DFT results

bulk 2H-tungsten(IV) selenide, Co$_{\mathrm{i}}$ diffusion, singly positive, unpaired electrons: 2 by HSE06 -> migration barrier within the (0 0 1) plane 0.60 eV
Ti2InN [P63/mmc], N migration by the vacancy mechanism, path: the easiest by r2SCAN on a learned potential's paths -> diffusion barrier 3.32 eV
diamond-cubic carbon, Cu$_{\mathrm{i}}$ diffusion, net charge 0, unpaired electrons: 1 by HSE06 -> energy barrier for three-dimensional migration 0.15 eV
MgO, Li migration by the vacancy mechanism, rock-salt, on Mg's site, paired with a vacancy of Mg, charge -3 by RPA+ on HSE06's orbitals (remark: The guest and the vacancy have formal charges of one sign, so they may repel, and be kept together only by the definition; this method missed its lab check) -> migration barrier in all three dimensions 1.42 eV
InP [F-43m], Ta migration by the interstitial mechanism, zinc-blende, charge +4, unpaired electrons: 1 by r²SCAN -> energy barrier for three-dimensional migration 1.88 eV
hexagonal boron nitride, Br$_{\mathrm{i}}$ diffusion, singly negative by RPA+ on r2SCAN's orbitals (remark: this method missed its lab check) -> migration energy within the (0 0 1) plane 0.18 eV
AlAs, Mg migration by the interstitial mechanism, zinc-blende, charge +2 by RPA+ on HSE06's orbitals -> migration barrier in all three dimensions 1.06 eV
zinc monoselenide, Ta$_{\mathrm{i}}$ diffusion, doubly positive, unpaired electrons: 3 by HSE06 (remark: If the spin changes on the way, to 1 unpaired electrons, the barrier in r2SCAN could be as low as 1.30 eV; this method missed its lab check) -> migration barrier in all three dimensions 1.84 eV
corundum aluminum(III) oxide, Cu$_{\mathrm{i}}$ diffusion, doubly positive, unpaired electrons: 1 by HSE06 (remark: this method missed its lab check) -> migration barrier in all three dimensions 2.06 eV
fluorite-type calcium difluoride, Au$_{\mathrm{i}}$ diffusion, singly positive by HSE06 -> energy barrier for three-dimensional migration 0.90 eV
ordered zinc-blende In$_{0.5}$Ga$_{0.5}$As, Ge$_{\mathrm{i}}$ diffusion, doubly positive by HSE06 -> migration energy within the (0 0 1) plane 1.18 eV
zircon-type hafnium(IV) silicate, oxygen-vacancy-assisted migration of oxygen-site nitrogen, singly positive by HSE06 (remark: In r2SCAN a form with the empty site further from the guest, or the host further rearranged, lies up to 0.4 eV below the lowest compact form) -> migration barrier E$_m$ in the [1 0 0] direction 2.19 eV, maximum saddle-point energy of jumps in which the solute moves 2.12 eV
germanium, Cl$_{\mathrm{i}}$ diffusion, singly positive by r²SCAN -> energy barrier for three-dimensional migration 1.77 eV
YOF [R-3m], Ni migration by the interstitial mechanism, rhombohedral, charge 0 by HSE06 -> migration barrier within the (0 0 1) plane 0.82 eV
gallium mononitride, B$_{\mathrm{i}}$ diffusion, singly positive by r²SCAN -> migration barrier within the (0 0 1) plane 1.42 eV, upper bound on the 3D migration barrier 1.83 eV
PbZrO3 [Pbam], Pb migration by the vacancy mechanism, charge: 2, path: the easiest by r2SCAN on a learned potential's paths -> diffusion barrier 2.86 eV
tetragonal tin(II) oxide, Zn$_{\mathrm{i}}$ diffusion, net charge 0 by r²SCAN -> migration barrier within the (0 0 1) plane 0.18 eV, upper bound on the 3D migration barrier 1.08 eV
4H-carborundum, Ag$_{\mathrm{i}}$ diffusion, singly positive by HSE06 -> migration barrier within the (0 0 1) plane 0.46 eV
tetragonal Zn$_3$BeS$_4$ [I$\bar{4}$2m], Zn$_{\mathrm{i}}$ diffusion, ion charge: 2, path: the easiest by r2SCAN on a learned potential's paths -> diffusion barrier 0.63 eV
β-gallium sesquioxide, gallium-vacancy-assisted migration of gallium-site germanium, doubly negative by RPA+ on r2SCAN's orbitals (remark: this method missed its lab check) -> activation energy for migration along [0 1 0] 2.90 eV
GaSb [F-43m], Al migration by the interstitial mechanism, zinc-blende, charge +1 by r²SCAN -> energy barrier for three-dimensional migration 1.75 eV
GeO2 [P3121], Au migration by the interstitial mechanism, α-quartz, charge +1 by r²SCAN -> migration barrier E$_m$ in the [0 0 1] direction 0.65 eV, upper bound on the 3D migration barrier 1.18 eV
fluorite-type thorium(IV) oxide, oxygen diffusion via vacancies, doubly positive by HSE06 (remark: not checked against measurements) -> migration barrier for a nearest-neighbor hop of 2.80 Å 0.61 eV
tetragonal strontium titanium trioxide, S$_{\mathrm{i}}$ diffusion, net charge 0 by HSE06 -> energy barrier for three-dimensional migration 0.78 eV